Simulation summary

AgK₂Sb₃O₉ [Pn3̄], V_Ag defect, growth conditions most conducive to defect formation / r2SCAN with HSE06 band edges (remark: further charges may be stable) / formation energy with Fermi level at valence band top (charge 0): 0.92 eV / formation energy with Fermi level at valence band top (charge -1): 2.14 eV
VCu₂RbS₄ [Ama2], Hᵢ defect, growth conditions most conducive to defect formation / r2SCAN with HSE06 band edges / formation energy with Fermi level at valence band top (charge +1): 0.55 eV / formation energy with Fermi level at valence band top (charge 0): 1.51 eV / formation energy with Fermi level at valence band top (charge -1): 3.73 eV
Al₂Ga₃P₃S₃ [Pmm2], Mg_Ga defect, Wyckoff position 2h (0.5, 0.17, 0.49), at the chemical potential limit most favourable to the defect / r2SCAN with HSE06 band edges / formation energy with Fermi level at valence band top (charge 0): 2.39 eV / formation energy with Fermi level at valence band top (charge -1): 2.53 eV
trirutile zinc tantalate, Ta_Zn defect, growth conditions most conducive to defect formation / r2SCAN with HSE06 band edges / formation energy with Fermi level at valence band top (charge +3): -9.79 eV / formation energy with Fermi level at valence band top (charge +2): -6.15 eV / formation energy with Fermi level at valence band top (charge +1): -1.92 eV / formation energy with Fermi level at valence band top (charge 0): 2.23 eV / formation energy with Fermi level at valence band top (charge -1): 6.03 eV